DFT results

formula	space group	theory	remark	result
KSbCl4	C2/m	r2SCAN+D3(BJ)	-	unit cell volume 352.5 Å³; number of formula units Z 2
orthorhombic SiS₂	-	r²SCAN	-	unit cell volume 318.6 Å³; number of atoms in the cell 12
Hg₂MgSe₂Te	I4̄m2	r²SCAN	-	unit cell volume (12 atoms) 363.0 Å³
Ca₂TiSnO₆	Pmm2	rigid-ion Morse (force field)	doubtful	unit cell volume 121.9 Å³; number of formula units Z 1
Sn2CO6	C222	SevenNet-0 (machine-learned potential)	-	unit cell volume (18 atoms) 307.7 Å³
Pb₅C₃Ge₂	R3m	PET-OMAD-S (machine-learned potential)	-	unit cell volume (hexagonal axes, Z = 3) 683.3 Å³
GdMgIn	P-62m	r2SCAN+rVV10	-	unit cell volume 230.6 Å³; number of formula units Z 3; volume per atom 25.62 Å³
AlBN₂	Cm	PET-OMAD-S (machine-learned potential)	-	volume of the unit cell (16 atoms) 129.6 Å³; volume per atom 8.100 Å³